First-principles data

Rb3SbF6 (space group R3, #146); PBEsol; unit cell volume (hexagonal axes, 30 atoms) 620.5 Å³
Ti3In (space group P4/mmm); optB86b-vdW; unit cell volume (4 atoms) 71.96 Å³
AlPt2Y (space group Pnma, #62); r2SCAN; unit cell volume 295.7 Å³; number of formula units Z 4
K2CuCd2O2(CO3)2 (space group Cmce); r2SCAN; unit cell volume 731.4 Å³; number of formula units Z 4
HfScAuO5 (space group P1, #1); r2SCAN; unit cell volume (16 atoms) 211.8 Å³
IrRuRh4Ni2Al8 (space group Imm2); r2SCAN; unit cell volume 413.7 Å³; number of atoms in the cell 32
Rb4H4TeSSe2 (space group Cm, #8); PET-OMat-S+D3(BJ) (machine-learned potential); unit cell volume (24 atoms) 690.5 Å³
Ga3Cs2 (space group I4/mmm, #139); r2SCAN; unit cell volume 639.1 Å³; number of formula units Z 4; volume per atom 31.95 Å³